crystal & symmetry & system & functional & result \\
\hline
Sc4SnSbN & #63 & - & DFT-r2SCAN & total DOS at the Fermi energy calculated with SOC 0.46 per eV per atom \\
C12H22ClNO4 & #4 & - & r2SCAN+rVV10 & b-axis hole effective mass 13 mₑ; hole mass 3° off the a-axis 15 mₑ; hole effective mass at 3° from the normal to the ab plane 48 mₑ \\
KAlH4 & I41/a & - & r2SCAN shifted to the HSE06 gap & direct absorption onset at α = 1 μm⁻¹ 6.43 eV; computed absorption edge offset above Eg 0.58 eV; direct absorption onset at α = 10 μm⁻¹ 6.78 eV; α at 589 nm (direct transitions only) 0.00 per μm; ideal PCE at 0.5 μm absorber thickness (direct transitions only) 0.0 % \\
Pd2Au3Sn2 & #12 & - & DFT-r2SCAN & spectral width of the hyperbolic regime 0.00 eV; mean interband ε″ (800–2500 nm) 41 \\
Rb2NiO2 & #139 & - & r2SCAN+U & phonon free energy Fph(50 K) 38 meV/atom; phonon free energy Fph(100 K) 33 meV/atom; phonon free energy Fph(200 K) 10 meV/atom; phonon free energy Fph(298 K) -24 meV/atom; phonon free energy Fph(600 K) -166 meV/atom; phonon free energy Fph(1000 K) -413 meV/atom \\
Cu6IrO8Cl & Fm-3m & - & DFT-r2SCAN & formation energy per atom -0.80 eV atom⁻¹ \\
BaCuTe2O7 & Ama2 & at 600 K & DFT-r2SCAN & median group velocity of heat-carrying phonons along the direction of lowest thermal conductivity 1.8 km/s; median τ of heat-carrying phonons along the direction of lowest κ 12 ps \\
BaYBi (100) surface & #139 & film 9.8 angstroms in thickness & DFT (LDA) & average DOS within approximately ±0.2 eV of the Fermi level 1.205 states/eV per atom \\